Calculated properties

1. CBr₄N₂S₃ [Pna2₁, orthorhombic], external pressure of 3 GPa: r²SCAN+D4 hole mass (harmonic mean over directions) 2.133 m_e